With r2SCAN+rVV10, we obtain for K3FeAs2 (Ibam) a m*_DOS (electrons) of 4.4 m_e, a conduction band effective density of states Nc at room temperature of 2.3e+20 cm⁻³, an energy offset of the next same-spin conduction band of 0.00 eV, a mh of 1.4 m_e, a mdh* of 2.6 m_e and a 300 K effective density of valence-band states NV of 1e+20 cm⁻³.
With r2SCAN+rVV10, we obtain for Ba3Pb2Cl10 (R-3m) a m*_DOS (electrons) of 4.9 m_e, a conduction band effective density of states Nc at room temperature of 2.7e+20 cm⁻³, an energy separation to the next conduction band of 0.16 eV, a mh of 3.1 m_e, a mdh* of 5.4 m_e and a 300 K effective density of valence-band states NV of 3.2e+20 cm⁻³.
With r2SCAN, we obtain for RbHIF7 (P-1) a m*_DOS (electrons) of 7.2 m_e, a conduction band effective density of states Nc at room temperature of 4.9e+20 cm⁻³, an energy separation to the next conduction band of 0.01 eV, a mh of 25 m_e, a mdh* of 17 m_e and a 300 K effective density of valence-band states NV of 1.8e+21 cm⁻³.
Calculations on LiAgPuCl6 (P-31c) with r2SCAN+rVV10 yield a m*_DOS (electrons) of 13 m_e, a conduction band effective density of states Nc at room temperature of 1.2e+21 cm⁻³, an energy offset of the next same-spin conduction band of 0.00 eV, an energy of the opposite-spin conduction band minimum above the CBM of 1.11 eV, a mh of 5.7 m_e and a mdh* of 7.0 m_e.
Calculations on antifluorite K2S with r2SCAN+rVV10 yield a m*_DOS (electrons) of 0.37 m_e, a conduction band effective density of states Nc at room temperature of 5.7e+18 cm⁻³, an energy separation to the next conduction band of 3.11 eV, a mh of 13 m_e, a mdh* of 30 m_e and a 300 K effective density of valence-band states NV of 4.1e+21 cm⁻³.
Calculations on CuScS2 (C2/m) with r2SCAN yield a m*_DOS (electrons) of 3.4 m_e, a conduction band effective density of states Nc at room temperature of 1.5e+20 cm⁻³, an energy separation to the next conduction band of 0.21 eV, a mh of 0.85 m_e, a mdh* of 1.3 m_e and a 300 K effective density of valence-band states NV of 3.6e+19 cm⁻³.
With r2SCAN+rVV10, we obtain for Rb3Nb2S11 (P2_1/c) a m*_DOS (electrons) of 7.1 m_e, a conduction band effective density of states Nc at room temperature of 4.7e+20 cm⁻³, an energy separation to the next conduction band of 0.00 eV, a mh of 8.2 m_e, a mdh* of 5.5 m_e and a 300 K effective density of valence-band states NV of 3.2e+20 cm⁻³.
With r2SCAN, we obtain for RbPbClF2 (Cmcm) a m*_DOS (electrons) of 1.9 m_e, a conduction band effective density of states Nc at room temperature of 6.7e+19 cm⁻³, an energy separation to the next conduction band of 0.74 eV, a mh of 12 m_e, a mdh* of 21 m_e and a 300 K effective density of valence-band states NV of 2.4e+21 cm⁻³.
With r2SCAN, we obtain for K2PbTe3O12 (R-3m) a m*_DOS (electrons) of 0.36 m_e, a conduction band effective density of states Nc at room temperature of 5.3e+18 cm⁻³, an energy separation to the next conduction band of 3.38 eV, a mh of 5.2 m_e, a mdh* of 15 m_e and a 300 K effective density of valence-band states NV of 1.4e+21 cm⁻³.
With r2SCAN, we obtain for Sr2Cu5F14 (C2/c) a m*_DOS (electrons) of 15 m_e, a conduction band effective density of states Nc at room temperature of 1.5e+21 cm⁻³, an energy offset of the next same-spin conduction band of 0.14 eV, a mdh* of 17 m_e, a 300 K effective density of valence-band states NV of 1.7e+21 cm⁻³ and an energy separation to the next valence band of the same spin of 0.24 eV.
With r2SCAN+rVV10, we obtain for CsPrZnTe3 (Cmcm) a m*_DOS (electrons) of 0.88 m_e, a conduction band effective density of states Nc at room temperature of 2.1e+19 cm⁻³, an energy separation to the next conduction band of 0.20 eV, a mh of 0.49 m_e, a mdh* of 0.85 m_e and a 300 K effective density of valence-band states NV of 2e+19 cm⁻³.
Calculations on Li2NpSn3Se6 (C2/m) with r2SCAN+rVV10 yield a m*_DOS (electrons) of 6.6 m_e, a conduction band effective density of states Nc at room temperature of 4.3e+20 cm⁻³, an energy offset of the next same-spin conduction band of 0.00 eV, a mh of 0.63 m_e, a mdh* of 0.92 m_e and a 300 K effective density of valence-band states NV of 2.2e+19 cm⁻³.